Cd₂ZnSe₃ (Imm2), Se vacancy (V_Se), Wyck. 2b, frac. coords. 0 0.5 0.72 by DD-RSH-CAM → trap level E_t − E_v (2+/0) 1.55 eV, trap depth E_c − E_t (2+/0) 0.68 eV
Ca₄NTe₂ (I4/mmm) by r2SCAN+rVV10 → partial DOS of Ca 3d states at E_F per eV and Ca atom 0.63, partial DOS of N 2p states at E_F per eV and N atom 0.059, partial DOS of Te 5s states at E_F per eV and Te atom 0.009, partial DOS of Te 5p states at E_F per eV and Te atom 0.037
CuSO₄ (cupric sulfate) (C2/c) by WC → highest spin magnetic moment among all atomic sites 0.631 μB; vs experiment: CuSO4 (CuSO4 type, Pnma): ordered moment = 0.8 μB (for Cu, neutron diffraction)
InCrS3 (Cmc21) by r2SCAN+rVV10 → paramagnetic Curie temperature θ_p 88 K
Hf₂TiS₃Se₂Te (Cm) by TM (remark: doubtful: it includes the strain energy of another functional's geometry) → formation energy -1.3 eV/atom
Cs₂Sn₅Si₃B₁₆N₁₆F₂₄ (P1) by hybrid DFT (HSE06) → high-frequency dielectric constant ε_∞ 2.47, wavenumber of the lowest optical phonon at the Γ point 5 cm^-1, maximum zone-center phonon frequency with LO-TO splitting 1545 cm^-1
KCuS (Pnma) by r2SCAN+rVV10 → m_e* 0.52 mₑ
Dy₂O₃ (dysprosium sesquioxide) (Ia3̄), P on the O site (P_O), optimal growth conditions for forming the defect by r2SCAN with HSE06 band edges (remark: further charges may be stable) → E_f(q = +3, E_F = E_VBM) -4.60 eV, E_f(q = +2, E_F = E_VBM) -1.87 eV, E_f(q = +1, E_F = E_VBM) 0.02 eV, E_f(q = 0, E_F = E_VBM) 3.59 eV, E_f(q = -1, E_F = E_VBM) 6.79 eV